r2SCAN predicts that LiAgPuO4 in Imma has a hole effective mass along the b axis of 2.2 m0, an effective hole mass along the crystallographic c axis of 5.5 m0 and a hole effective mass along a of 6.5 m0.
r2SCAN+rVV10 gives CsThTe2Br in P21/m an effective hole mass along the crystallographic c axis of 0.64 m0 and a hole effective mass along the b axis of 1.6 m0.
r2SCAN+rVV10 predicts that Na2 Nb1 Ta1 Te4 in #187 has a valence-band hole effective mass within the ab plane of 0.36 m0 and an effective hole mass along the crystallographic c axis of 2.6 m0.
r2SCAN predicts that Cd2 F8 Si1 in #12 has an effective hole mass along the crystallographic c axis of 1.0 m0 and a hole effective mass perpendicular to the bc plane of 32 m0.